| Crystal | Space group | Functional | Result |
|---|---|---|---|
| Ni | Fm-3m, #225 | WC | conventional cell volume 41.93 Å³; number of atoms in the cell 4; volume per atom 10.48 Å³ |
| Mg8PbAg16Si7Se32 | P-42m, #111 | HSEsol | conventional cell volume (64 atoms) 1590 Å³ |
| Pd3PtSi4 | Pm, #6 | DFT (PBE) | conventional cell volume 121.1 Å³; number of formula units Z 1 |
| Nb5WC3 | P3m1 | rMS-RPBEl | conventional cell volume 123.8 Å³; number of atoms in the cell 9 |
| ZnCdSeTe | P3m1, #156 | DFT (PBE) | conventional cell volume (4 atoms) 117.8 Å³ |
| Rh2B | Pnnm, #58 | SG4 | conventional cell volume 70.34 Å³; number of formula units Z 2 |
| CuAu5 | P4/mmm, #123 | SOGGA | conventional cell volume 94.94 Å³; number of atoms in the cell 6 |
| VHfSiGe | Pmm2, #25 | PET-OMAD-S (machine-learned potential) | conventional cell volume 124.5 Å³; number of atoms in the cell 8 |